Calculated properties

* hexagonal yttrium orthoaluminate: r2SCANh volume of the conventional unit cell (Z = 2) 116.8 Å³, volume per atom 11.68 Å³
* Pd2Au (space group I4/mmm): EAM (force field) unit cell volume 92.83 Å³, number of atoms in the cell 6
* orthorhombic Pb2SnTi3O9 (space group Cmmm, #65): r²SCAN cell volume V (30 atoms) 365.1 Å³
* tetragonal Tl2TeCl4Br2 (space group I4/mmm, #139): LAK volume of the conventional unit cell 561.3 Å³, number of formula units Z 2
* HfTi2O (space group Cmmm): HSE06 conventional cell volume (8 atoms) 115.5 Å³
* MgSn2HgTe4 (space group P2/m): r²SCAN unit cell volume 238.9 Å³, number of formula units Z 1
* rhombohedral Dy2Hg3 (space group R-3m, #166): r²SCAN unit cell volume (hexagonal axes) 369.6 Å³, number of formula units Z 3, volume per atom 24.64 Å³
* tetragonal B2NP (space group P-4m2, #115): HSE06 volume of the unit cell (4 atoms) 34.33 Å³, volume per atom 8.582 Å³
* cubic gallium antimonide: r2SCAN+rVV10 cell volume 228.1 Å³, number of atoms in the cell 8, volume per atom 28.51 Å³
* half-Heusler LiMgSb (space group F-43m, #216): r2SCAN+rVV10 cell volume V (Z = 4) 289.1 Å³, volume per atom 24.09 Å³
* C13H9CoNO5 (space group Imma): r2SCAN+rVV10 volume of the conventional unit cell (116 atoms) 1235 Å³
* In3S4 (space group Cmmm): BEEF-vdW conventional cell volume 333.7 Å³, number of atoms in the cell 14